With DFT (r2SCAN), we obtain for Ba6Pt2S [R-3] a number of electrons per f.u. not assigned to any atom of 0.12. With r²SCAN+rVV10, we obtain for Ba2NiPt [R3m] a number of electrons per f.u. not assigned to any atom of 0.07. With DFT (r2SCAN), we obtain for Hf2Ag3 [P4/nmm] a number of electrons per f.u. not assigned to any atom of 0.06. Calculations on LiZrPd [P4/nmm] with DFT (r2SCAN) yield a number of electrons per f.u. not assigned to any atom of 0.09. Calculations on Y3AgAu [Cmcm] with DFT (r2SCAN) yield a number of electrons per f.u. not assigned to any atom of 0.20. With DFT (r2SCAN), we obtain for Y3Sc2 [R-3m] a number of electrons per f.u. not assigned to any atom of 0.41. Calculations on Sr4Ca3Zn [P4/mmm] with DFT (r2SCAN) yield a number of electrons per f.u. not assigned to any atom of 0.09. With DFT (r2SCAN), we obtain for Zr4RhZn [P4/mmm] a number of electrons per f.u. not assigned to any atom of 0.30. With DFT (r2SCAN), we obtain for Sc4CuAg [F-43m] a number of electrons per f.u. not assigned to any atom of 0.66. With DFT (r2SCAN), we obtain for Y3Ni6Si2 [Im-3m] a number of electrons per f.u. not assigned to any atom of 0.25. With DFT (r2SCAN), we obtain for Ca8N5 [F-43m] a number of electrons per f.u. not assigned to any atom of 0.54. With DFT (r2SCAN), we obtain for LaMg4Ru [Pmma] a number of electrons per f.u. not assigned to any atom of 0.17. Calculations on LaRhAl6 [P4/mmm] with DFT (r2SCAN) yield a number of electrons per f.u. not assigned to any atom of 0.58. With DFT (r2SCAN), we obtain for Ca9Al4 [I4/m] a number of electrons per f.u. not assigned to any atom of 0.35. Calculations on Y5Zn2In [I4/mcm] with DFT (r2SCAN) yield a number of electrons per f.u. not assigned to any atom of 0.10. Calculations on Y2ScCu [P4mm] with DFT (r2SCAN) yield a number of electrons per f.u. not assigned to any atom of 0.06. Calculations on Ba6As3O [Cmc21] with r²SCAN+rVV10 yield a number of electrons per f.u. not assigned to any atom of 0.10.